With r²SCAN+SOC, we obtain for MgBeCd4Zn2Te8 (Cm) (remark: doubtful: it includes the strain energy of another functional's geometry) an energy of mixing from MgCd2ZnTe4 and BeCd2ZnTe4 in the P3m1 structure of -3.458 meV/atom.